DFT results

According to HSE06 hybrid DFT, K2ZnS2 [Ibam] has a frequency of the lowest Γ-point optical mode (negative values denote imaginary frequencies) of 83.83 1/cm.

According to r2SCAN+rVV10, non-crystalline Zn22.5In14.3Si6.5O56.8 (remark: a learned potential made the glass) has a constant-volume specific heat (harmonic approximation, 100 K) of 0.210 J g⁻¹ K⁻¹, a constant-volume specific heat (harmonic approximation, 150 K) of 0.298 J g⁻¹ K⁻¹, a constant-volume specific heat (harmonic approximation, 200 K) of 0.366 J g⁻¹ K⁻¹, a constant-volume specific heat (harmonic approximation, 250 K) of 0.416 J g⁻¹ K⁻¹, a constant-volume specific heat (harmonic approximation, 300 K) of 0.453 J g⁻¹ K⁻¹ and a constant-volume specific heat (harmonic approximation, 400 K) of 0.501 J g⁻¹ K⁻¹.

According to r2SCAN meta-GGA, LaCuZn [P-62m] has a Zn quadrupolar coupling constant CQ (absolute value) of 3.27 MHz and a Zn NQR frequency ν_NQR (highest line) of 0.970 MHz.

At the DFT (PBEsol) level, HfSnO4 [Cmmm] shows a frequency of the lowest Γ-point optical mode (negative values denote imaginary frequencies) of 116.2 1/cm, a direction-averaged lattice contribution to the thermal conductivity at room temperature of 29.00 W m-1 K-1 and an isotopically pure lattice thermal conductivity κ_pure at room temperature, averaged over x, y and z of 29.50 W m-1 K-1.

According to r2SCAN meta-GGA, HgCd2F6 [P42/mnm] has an in-plane (ab) hole effective mass of 2.5 m_0 and a hole effective mass along the c axis of 21 m_0.

At the r2SCAN meta-GGA level, CdZn4S3Te2 [R3m] (remark: without LO-TO splitting) shows a highest optical phonon frequency at Γ of 331 1/cm.

According to r2SCAN meta-GGA, BiCuF6 [Fm-3m] has a shortest Cu–F bond length of 1.90 Å and a shortest Bi–F bond length of 2.21 Å.

At the r2SCAN+U level, Ca2MnAlO5 [Ima2] shows an intraband plasma frequency of 1.45 eV, an rms Fermi velocity ⟨v_F²⟩^(1/2) of 3.95 ×10⁵ m/s, a ρλ of 102 ×10⁻¹⁶ Ω m², a minimum unscreened plasma frequency of 1.21 eV, a largest principal value of ωp of 1.66 eV and a best-axis ρλ of 93.0 ×10⁻¹⁶ Ω m².

According to r2SCAN meta-GGA, MgRhSb [Pnma] has a formation energy from the elements of -0.52 eV per atom.

At the r2SCAN meta-GGA level, Sr2Pt4As3 [I-4m2] shows a bulk modulus B of 111 GPa.

At the r2SCAN+rVV10 with HSE06 band edges level, O at the Sb position (O_Sb) in Ga4SnSb2Se [I-42m] (growth conditions most conducive to defect formation) shows an E_form (EF at midgap) of 1.92 eV.

According to r2SCAN+D3, FeGe(OH)6 [P1] (remark: D3 may have made this false) has a magnetization M of 0.14 μB per atom.

According to r2SCAN+U, FeSiF6 [P-1] has a shortest Si–F bond length of 1.69 Å and a shortest Fe–F bond length of 2.05 Å.

At the r2SCAN meta-GGA level, Mg6Ge2Si [Immm] shows a ΔE_hull of 0.0 meV atom⁻¹, a cohesive energy (E_coh) of 2.82 eV per atom and a crystallographic density Dx of 2.75 g cm⁻³.

At the r2SCAN meta-GGA level, TbRh2Ge2 [I4/mmm] shows a C11 of 227 GPa, a C12 of 114 GPa, a C13 of 102 GPa, a C33 of 229 GPa, a C44 of 72.8 GPa and a C66 of 101 GPa.

At the r2SCAN with HSE06 band edges level, Zn on Be's site in BeZnSn2As4 [I-4] (in the growth that favours it most) shows a ΔEf(q = +1) with the Fermi energy at the VBM of 0.57 eV and a ΔEf(q = 0) with the Fermi energy at the VBM of 0.08 eV.

According to GFN1-xTB (tight binding), Zr2Se [P63/mmc] (remark: doubtful: it relaxed to a cell whose proportions differ from the given one's by over 8%) has a frequency of the lowest Γ-point optical mode (negative values denote imaginary frequencies) of 37.15 1/cm.

According to r2SCAN with HSE06's shift, non-crystalline germanium-tellurium-selenium (26 at.% Ge, 10 at.% Te and 64 at.% Se) (remark: a learned potential made the glass) has a refractive index at 1550 nm of 2.553.

According to r2SCAN meta-GGA, Ce2CrN3 [Immm] has a crystallographic density Dx of 7.59 g cm⁻³, an E_compound − E_competing phases of -59 meV atom⁻¹, a cohesive energy (E_coh) of 5.78 eV per atom and a total DOS at the Fermi energy of 0.38 per eV per atom.

At the r2SCAN+rVV10 with HSE06 band edges level, a Te vacancy defect (Vac_Te) in CdZnTe2 [P-4m2] shows an ε(+2/0) − Ev of 0.56 eV, an Ec − ε(+2/0) of 1.26 eV, an ε(0/−2) − Ev of 1.58 eV and an Ec − ε(0/−2) of 0.23 eV.

According to r2SCAN meta-GGA, Mg2Cu3Ge [R-3m] has an average Bader volume per Mg atom of 6.1 Å³, an average Bader volume per Cu atom of 17.8 Å³ and an average Bader volume per Ge atom of 21.7 Å³.

According to r2SCAN+U, LaCrTeO6 [P-31c] has a u_rms,∥c(O, 298 K) of 0.088 Å and an rms displacement of O perpendicular to c at 298 K of 0.083 Å.

According to r2SCAN meta-GGA, rock-salt SrPo has a bulk modulus B of 31 GPa.

At the HSE06 hybrid DFT level, Ca2GeAs2 [Cmc21] shows a computed energy band gap of 0.53 eV.

At the r2SCAN+rVV10 level, Fr2AuAs [Cmcm] shows an average Bader charge of Fr of 0.71 e, an average Bader charge of Au of -0.56 e and an average Bader charge of As of -0.85 e.

At the r2SCAN meta-GGA level, La3Pd2Pt2Ge4 [Immm] shows an average Bader volume per La atom of 21.7 Å³, an average Bader volume per Pd atom of 19.5 Å³, an average Bader volume per Pt atom of 26.7 Å³ and an average Bader volume per Ge atom of 19.5 Å³.

According to DFT (PBEsol), a (110) thin film of SrZrPt2 (around 10 Å in thickness, indices relative to the ordered structure's axes, outermost Sr exchanged for La) has a near-Fermi-level density of states (DOS, window half-width ≈ 0.2 eV) of 0.570 states/eV per atom.

At the r2SCAN meta-GGA level, Mn3Si [P63/mmc] shows a crystallographic density Dx of 6.36 g cm⁻³, a cohesive energy (E_coh) of 3.80 eV per atom and a total DOS at the Fermi energy of 0.493 per eV per atom. As measured, Mn3Si (β) has a density of 6.6 g/cm³ (phase stable above 600°, X-ray).

At the r2SCAN meta-GGA level, AgZnCr4Se8 [F-43m] shows a formation energy from the elements of -0.76 eV per atom.

At the r2SCANh level, Mg2GaPN4 [Pmn21] shows a magnetization M of 0.00 μB per atom.

According to r2SCAN+U shifted to the HSE06 gap, Ca2CoAlO5 [P1] has a long-wavelength index of refraction of 2.13, a high-frequency relative permittivity of 4.54, a refractive index at 589 nm of 2.64, a zero-frequency electronic birefringence Δn(0) of 0.432, a birefringence value (Δn) at λ = 589 nm of 0.881 and a direct absorption onset at α = 1 μm⁻¹ of 2.08 eV.

According to SCAN+rVV10, Bi substituting for Ca in SrCa2As2 [P-3m1] (1 in 12) (remark: doubtful: the moment doesn't fit the electron count, so bands are partly filled on this k-mesh) has a net spin magnetization integrated over the cell of 0.779 μB and a maximum site-projected spin moment of 0.109 μB.